Calculated properties

SevenNet-l3i5 (machine-learned potential) predicts that ilmenite-type LiTaO3 (R-3) has a unit-cell volume (hexagonal axes, 30 atoms) of 348.5 Å³. DFT (PBE) predicts that Ge3Si3N8 (R3) has a unit-cell volume (hexagonal axes) of 447.3 Å³ and a number of formula units Z of 3. r²SCAN+U gives MnO (No. 160) a unit-cell volume (hexagonal axes, 18 atoms) of 232.2 Å³ and a volume per atom of 12.90 Å³. r2SCAN meta-GGA predicts that Sn2Cu2Th (No. 129) has a unit-cell volume of 207.8 Å³ and a number of formula units Z of 2. EAM (force field) gives FePdPt2 (P4/mmm) a unit-cell volume (Z = 1) of 55.45 Å³. PBE+D2 gives Al4TeSe2S (No. 156) a unit-cell volume of 201.4 Å³ and a number of formula units Z of 1. PET-OMat-S (machine-learned potential) predicts that Mo2N (No. 162) has a unit-cell volume (9 atoms) of 110.8 Å³. DFT (PBE) gives Sn2SSe (No. 166) a unit-cell volume (hexagonal axes) of 315.0 Å³ and a number of atoms in the cell of 12. r2SCAN meta-GGA predicts that tetragonal Mo5Si3 has a unit-cell volume of 455.9 Å³ and a number of atoms in the cell of 32. PBEsol+D3(BJ) gives tetragonal PbO a unit-cell volume of 73.55 Å³ and a number of formula units Z of 2. r²SCAN+rVV10 gives Ca3AtCl5 (Cmmm) a unit-cell volume (Z = 4) of 1093 Å³ and a volume per atom of 30.37 Å³. PET-OMat-S (machine-learned potential) predicts that RhIn2 (Fmmm) has a unit-cell volume of 525.3 Å³ and a number of formula units Z of 8. EAM (force field) gives cubic Al3Ti a unit-cell volume of 67.87 Å³, a number of formula units Z of 1 and a volume per atom of 16.97 Å³. r2SCAN meta-GGA gives Mg2Rh5GeB2 (P4/mbm) a unit-cell volume (20 atoms) of 253.2 Å³. r2SCAN meta-GGA gives V2ZnO6 (No. 38) a unit-cell volume of 202.9 Å³ and a number of atoms in the cell of 18. r2SCAN meta-GGA gives SrAu2SnSe4 (I222) a unit-cell volume (Z = 2) of 460.2 Å³. r2SCAN meta-GGA gives La8Te (P-62m) a unit-cell volume of 332.4 Å³ and a number of formula units Z of 1. DFT (PBE) predicts that Mg2SSe (No. 115) has a unit-cell volume of 99.62 Å³ and a number of formula units Z of 1. MS-PBEl predicts that Rb2AsOF5 (I4mm) has a unit-cell volume (18 atoms) of 350.8 Å³. DFT (PBEsol) predicts that AlCu4Mo (No. 65) has a unit-cell volume (12 atoms) of 150.8 Å³ and a volume per atom of 12.56 Å³. DFT-LDA gives GeH4 (No. 63) a unit-cell volume (20 atoms) of 155.4 Å³ and a volume per atom of 7.771 Å³. r²SCAN+rVV10 gives NiFeZr4As2 (No. 6) a unit-cell volume of 140.3 Å³ and a number of formula units Z of 1. DFT (PBEsol) predicts that Co2SrB2 (No. 70) has a unit-cell volume of 502.9 Å³, a number of formula units Z of 8 and a volume per atom of 12.57 Å³. r2SCAN meta-GGA predicts that ZnCuSe2 (No. 122) has a unit-cell volume (16 atoms) of 342.7 Å³.